Computed values

Crystal; Space group; Method; Elongation of the equilibrium shape; Flatness of the equilibrium shape; Share of the equilibrium shape on its main form of face [%]; Mean surface energy of the equilibrium shape [J/m²]; Formation energy of a 5 nm particle [eV per atom]; Sphericity of the equilibrium shape
Ni2In9; No. 191; r2SCAN+rVV10; 1; 1.129; 27; 0.76; 0.078; 0.97